Computed values

Compound	Symmetry	System	Theory	Result
palladium aluminum oxide (PdAlO₂)	P6₃/mmc, No. 194	-	SevenNet-l3i5 (machine-learned potential)	lowest zone-centre optic mode frequency (negative when imaginary) 63.67 cm-1
intermetallic Co₂CuAl	Fm3̄m, No. 225	-	MACE-MPA-0 (machine-learned potential)	lowest zone-centre optic mode frequency (negative when imaginary) 179.3 cm-1
CdCu₂SiSSe₃	Cm, No. 8	-0.8% [100] uniaxial strain	PBEsol	lowest zone-centre optic mode frequency (negative when imaginary) 46.54 cm-1
intermetallic NbIrNiAl	F4̄3m, No. 216	-	PET-OMat-S (machine-learned potential)	lowest zone-centre optic mode frequency (negative when imaginary) 39.09 cm-1
lead selenide (PbSe)	P3m1, No. 156	-	LDA	lowest zone-centre optic mode frequency (negative when imaginary) 85.37 cm-1
intermetallic NbRu₂Al	Fm3̄m, No. 225	uniaxial strain ∥ [111]: +1.5%, transverse dimensions constant	r2SCAN	lowest zone-centre optic mode frequency (negative when imaginary) 193.4 cm-1
SnPb₂STe₂	P3m1, No. 156	(0001)-plane biaxial strain: +1.6%, cell clamped out of plane	PBEsol	lowest zone-centre optic mode frequency (negative when imaginary) -29.85 cm-1
Lu₅SbBi₄	I4/m, No. 87	-	MACE-MPA-0 (machine-learned potential)	lowest zone-centre optic mode frequency (negative when imaginary) 35.27 cm-1
lutetium aluminum tungsten oxide (LuAlWO₆)	P312, No. 149	-	r2SCAN	lowest zone-centre optic mode frequency (negative when imaginary) 121.9 cm-1; average lattice thermal conductivity at room temperature 7.269 W/m·K; lattice thermal conductivity in the c direction at room temperature 7.128 W/m·K; isotopically pure lattice thermal conductivity κ_pure at room temperature, averaged over x, y and z 7.284 W/m·K
LaAsO₄	I4₁/amd, No. 141	-	PET-OMat-S (machine-learned potential)	lowest zone-centre optic mode frequency (negative when imaginary) 94.97 cm-1
intermetallic TiNbVW	F4̄3m, No. 216	P = 1.5 GPa	r2SCAN	lowest zone-centre optic mode frequency (negative when imaginary) 166.2 cm-1
intermetallic CdZrIrNi	F4̄3m, No. 216	-	r2SCAN	lowest zone-centre optic mode frequency (negative when imaginary) 124.3 cm-1
intermetallic Pd₂Cu₂Sn	I4mm, No. 107	same cell size and shape as Au₂Cu₂Sn	PBEsol	lowest zone-centre optic mode frequency (negative when imaginary) 63.82 cm-1
ordered Mg₀.₂Zn₀.₈S	I4̄, No. 82	same cell size and shape as MgZn₄Se₅	PBEsol	lowest zone-centre optic mode frequency (negative when imaginary) 87.91 cm-1; ε_∞ (isotropic average) 5.780; directionally averaged long-wavelength refractive index 2.404; birefringence Δn (n_e − n_o) -0.001
vanadium fluoride (VF₅)	P4/n, No. 85	P = 6 GPa	rVV10	lowest zone-centre optic mode frequency (negative when imaginary) 119.2 cm-1
intermetallic Au₂Sn₃Pb	Pn3̄m, No. 224	-	PET-OMat-S (machine-learned potential)	lowest zone-centre optic mode frequency (negative when imaginary) 14.85 cm-1